Calculated properties

* LiTlTiF6 (P312): PET-OMat-S (machine-learned potential) unit cell volume (Z = 1) 149.5 Å³, volume per atom 16.62 Å³